First-principles data

Formula  Space group  System  Theory  Remark  Result
CrMo₂O₈Tl  Pnma  -  r2SCAN+U  -  electron effective mass m* 9.20 m0
double perovskite NbO₆SmSr₂  -  300 K  r2SCAN meta-GGA  -  median phonon mean free path for heat conduction 16 nm; median group speed of heat-conducting phonon modes 2.7 km s⁻¹; median lifetime of heat-carrying phonons 5.1 ps
Ga₅P₃Te₃  Pmm2  -  r2SCAN+rVV10  -  V/N 24.5 A^3/atom
SiSe  Cmc21  -  r2SCAN+rVV10  -  centroid of the Si-projected phonon DOS 352 cm^-1; centroid of the Se-projected phonon DOS 138 cm^-1
CaF₆Ge(011̄2) surface  R3̄  outermost layer F, subsurface 2 F  r2SCAN meta-GGA  -  vertical relaxation of surface fluorine (negative towards the centre of the slab) -0.02 Å
I₄In₃Rb  Cmmm  -  GW (G0W0@HSE06)  -  computed VBM–CBM gap 2.97 eV
Pt2Cu3  R-3m  +2.4% biaxial strain in the (0001) plane, other dimensions held  GGA-PBEsol  -  lowest optical phonon frequency at Γ (imaginary shown as negative) 45.70 cm^-1
LaIrO4  P21/c  Co substituting for Ir, 1 in 4  GGA-PBEsol  doubtful: the cell isn't fully relaxed  substitution energy 0.01 eV